Computed values

V2O3 [C2/c]
functional: r2SCAN+U
total magnetic moment per atom: 0.00 μB/atom

Co5Pt6Si [P-3m1]
functional: r2SCAN meta-GGA
modulus of elasticity in shear: 91 GPa
elastic modulus: 241 GPa

NbSr2O4 [I4/mmm, no. 139]
functional: r2SCAN meta-GGA
total magnetic moment per atom: 0.00 μB/atom

Th3P4-type Th3As4
functional: DFT-LDA
weighted surface energy γ̄ (Wulff shape): 1.38 J/m²
equilibrium crystal shape (ECS) flatness: 1
elongation of the Wulff polyhedron: 1
Wulff shape sphericity Ψ: 0.99
E_f of a 5 nm nanoparticle: -1.111 eV per atom

Sm3NaGeS7 [P6_3, no. 173]
functional: r2SCAN meta-GGA
modulus of elasticity in shear: 35.2 GPa
elastic modulus: 90.1 GPa
lateral contraction ratio ν: 0.28
calculated density: 4.94 g/cm^3
inverse volume compressibility: 67.8 GPa
A^U: 0.59
experiment: density 5.162 g/cm³ (hexagonal, single crystal, 100 K, calculated from X-ray cell)

C5H3N2S2 [P21]
functional: r2SCAN+rVV10
Pugh's ductility index (B/G): 2.26
longitudinal speed of sound: 3.55 km s⁻¹
transverse elastic wave velocity v_t: 1.87 km s⁻¹
Debye velocity: 2.09 km s⁻¹
θ_Debye: 275 K
minimum lattice contribution to the thermal conductivity: 0.79 W/mK

Ag3In2P3O12 [C2/c, no. 15], evaluated at temperature T = 300 K
functional: r2SCAN meta-GGA
median phonon mean free path for heat conduction: 1.1 nm
median heat-carrier speed: 1.3 km s⁻¹
median lifetime of heat-carrying phonons: 1.1 ps

Zn4ScLa5 [P4/mmm, no. 123], La_i diffusion, path: the easiest that leads in all three directions
functional: r2SCAN on a learned potential's paths
3D migration barrier: 1.04 eV

AlCdSbS [R3m, no. 160]
functional: HSE06 hybrid DFT
calculated band-gap energy: 1.05 eV

Fe3Ir8 [C2/m], (10-1) surface
functional: r2SCAN meta-GGA
surface formation energy: 2.75 J/m²

Tl3BS3 [P2_1/m, no. 11]
functional: r2SCAN meta-GGA
m*_DOS (electrons): 0.69 m_e
electron effective density of states (Nc) at 300 K: 1.4e+19 per cm³
energy difference between the first and second conduction bands: 0.24 eV
effective mass of holes: 0.65 m_e
m*_DOS,h: 1.2 m_e
effective density of states at the valence band edge at 300 K: 3.2e+19 per cm³

Ag2MgCa [P4/mmm, no. 123]
functional: r2SCAN meta-GGA
volume-specific absorption cross-section σ_abs/V of a small sphere in H₂O (400–700 nm): 23 μm²/μm³
volume-specific absorption cross-section σ_abs/V of a small sphere in H₂O (700–1350 nm): 4.0 μm²/μm³

IrTl2F6 [I4/mmm, no. 139]
functional: r2SCAN meta-GGA
energy above the ground-state hull: 13 meV/atom
cohesive energy per atom: 3.73 eV per atom
calculated density: 7.54 g/cm^3
heat of formation with spin-orbit effects included: -1.860 eV per atom

WP4O12 [C2/c, no. 15]
functional: r2SCAN+U
Pugh's ductility index (B/G): 1.63
longitudinal speed of sound: 5.25 km s⁻¹
transverse elastic wave velocity v_t: 3.05 km s⁻¹
Debye velocity: 3.38 km s⁻¹
θ_Debye: 421 K
minimum lattice contribution to the thermal conductivity: 1.1 W/mK

monoclinic Cu2SiS3, 10 GPa
functional: DFT (PBEsol)
average volume per atom: 15.6 A^3/atom

C3H9IGe [P21/m]
functional: HSE06+BSE
lowest direct exciton binding energy: 1.748 eV
589 nm refractive index with excitonic contributions included: 1.846

ZnAg2Mg [Imm2, no. 44]
functional: r2SCAN meta-GGA
volume-specific absorption cross-section σ_abs/V of a small sphere in H₂O (400–700 nm): 13 μm²/μm³
volume-specific absorption cross-section σ_abs/V of a small sphere in H₂O (700–1350 nm): 2.3 μm²/μm³

La2WO6 [Pmn21], interstitial La
functional: r2SCAN with HSE06 band edges
remark: further charges may be stable
charge-state transition level (+2/+3) referenced to the VBM: 3.25 eV
charge-state transition level (+2/+3) under the CBM: 1.09 eV

CeLiK2Cl6 [P2_1/c, no. 14]
functional: r2SCAN+U
Li–Cl nearest-neighbor distance: 2.57 angstrom
Ce–Cl nearest-neighbor distance: 2.75 angstrom
K–Cl nearest-neighbor distance: 3.15 angstrom

Si5NbAl2C4 [P3m1, no. 156]
functional: PET-OMAD-S (machine-learned potential)
average volume per atom: 11.2 A^3/atom

IrBa2O4 [I4/mmm, no. 139], +1% (110) biaxial strain
functional: HSE06 hybrid DFT
density of states within about 0.2 eV of the Fermi energy: 0.399 states/eV per atom
strain energy E_s: 1.943 meV/atom
⟨σ_∥⟩ (tension positive): 1.995 GPa

Cu2CdSiS2Te2 [C2], -2% uniaxial strain along [001]
functional: BEEF-vdW
calculated band-gap energy: 0.59 eV

α-MnSe
functional: WC
remark: not the ground state
density of states within about 0.4 eV of the Fermi energy: 0.650 states/eV per atom
spin polarization near E_F: -29.67 %
highest spin moment of any atom: 3.878 μB

YCoTiI7 [P-1]
functional: r2SCAN+U+rVV10
average volume per atom: 39.5 A^3/atom